DFT results

* LuSeF [P4/nmm]: r2SCAN meta-GGA lowest optical phonon at the zone centre (negative if imaginary) 70.51 cm⁻¹, mean lattice thermal conductivity at 300 K 2.873 W/(m K), lattice thermal conductivity across the c axis at 300 K 3.480 W/(m K), lattice thermal conductivity along the c axis at 300 K 1.659 W/(m K), mean lattice thermal conductivity at 300 K with a single isotope of each element 2.896 W/(m K)
* Pt₄Pb [I4/m, #87]: DFT (PBEsol) lowest optical phonon at the zone centre (negative if imaginary) 73.68 cm⁻¹
* cubic perovskite SrSiO₃, under 5 GPa: SG4 lowest optical phonon at the zone centre (negative if imaginary) 257.5 cm⁻¹, mean electronic relative permittivity 3.960, long-wavelength refractive index (mean over directions) 1.990, birefringence (extraordinary less ordinary index) 0.000; vs experimental value: SrSiO3 (monoclinic) at ambient pressure: refractive index = 1.599 (at 589 nm, smaller of two listed indices)
* Nb₂TiSnS₈ [P1̄, #2], uniaxial strain ∥ [001]: -1.5%: rVV10 lowest optical phonon at the zone centre (negative if imaginary) -41.59 cm⁻¹
* Li4OBrI [I4mm]: DFT (PBEsol) lowest optical phonon at the zone centre (negative if imaginary) 71.53 cm⁻¹
* Ti₃MoGe₂ [P4/mmm, #123]: DFT (PBEsol) lowest optical phonon at the zone centre (negative if imaginary) 89.85 cm⁻¹
* Zr3N2 [R-3m], at 4.5 GPa: PET-OMat-S (machine-learned potential) lowest optical phonon at the zone centre (negative if imaginary) 112.1 cm⁻¹
* MgCdSn₂P₂As₂ [P1, #1], uniaxial strain ∥ [100]: +3%: HSEsol lowest optical phonon at the zone centre (negative if imaginary) 62.63 cm⁻¹
* Mg₂CdZnS₄ [P4̄m2, #115]: DFT (PBEsol) lowest optical phonon at the zone centre (negative if imaginary) 52.37 cm⁻¹, mean electronic relative permittivity 5.065, mean lattice thermal conductivity at 300 K 9.210 W/(m K), lattice thermal conductivity across the c axis at 300 K 10.54 W/(m K), lattice thermal conductivity along the c axis at 300 K 6.561 W/(m K), mean lattice thermal conductivity at 300 K with a single isotope of each element 9.501 W/(m K)
* MgCd₃Hg₂Te₆ [P3m1, #156]: HSE06 hybrid DFT lowest optical phonon at the zone centre (negative if imaginary) 17.76 cm⁻¹
* pyrite-type MgO₂: SevenNet-0 (machine-learned potential) lowest optical phonon at the zone centre (negative if imaginary) 169.8 cm⁻¹
* B₃NP₂ [Imm2, #44], uniaxial strain ∥ [001]: +1.2%: r2SCAN meta-GGA lowest optical phonon at the zone centre (negative if imaginary) 309.4 cm⁻¹, mean lattice thermal conductivity at 300 K 90.98 W/(m K), mean lattice thermal conductivity at 300 K with a single isotope of each element 95.67 W/(m K)
* Y2ZnNi3 [R-3m]: DFT (PBEsol) lowest optical phonon at the zone centre (negative if imaginary) 68.10 cm⁻¹
* SbNS₂Cl₆ [Immm, #71], under 1 GPa: PBEsol+D3 lowest optical phonon at the zone centre (negative if imaginary) -26.45 cm⁻¹
* CaMgAu₂ [P4/mmm, #123], +2.4% shear deformation between [100] and [001]: HSE06 hybrid DFT lowest optical phonon at the zone centre (negative if imaginary) 58.10 cm⁻¹
* NaTlSe₂S [Cm, #8]: PET-OMAD-S (machine-learned potential) (remark: doubtful: it relaxed to a cell whose proportions differ from the given one's by over 8%) lowest optical phonon at the zone centre (negative if imaginary) 45.60 cm⁻¹